Calculated properties

HSE06 gives the cesium zinc thallium germanide Cs6ZnTl6Ge6 [No. 148] a calculated band gap of 1.04 eV.
r²SCAN predicts that Ag2Cu2TeO6 [No. 12] has an electron mass (along b) of 5.1 m_e, an electron mass (at 10° from the normal to the ab plane) of 10 m_e and an electron mass (at 10° from a) of 16 m_e.
r²SCAN gives the titanium iridium silicide TiIrSi [No. 62] a volume of 14.5 Å³ per atom.
r²SCAN gives the yttrium manganese silicide YMnSi [No. 129] a unscreened plasma energy of free electrons of 1.09 eV, a least unscreened plasma energy over polarisations of 0.99 eV, a lowest plasmon of 15.48 eV, a sunlight absorbed by an opaque piece of 51 %, a daylight through a 10 nm film of 27 % and a width of hyperbolic range of 0.00 eV.